Computed values

We ran PBEsol on the Li-Pt compound Li5Pt4 (P-3m1) and found that its conventional cell volume (Z = 1) is 124.6 Å³.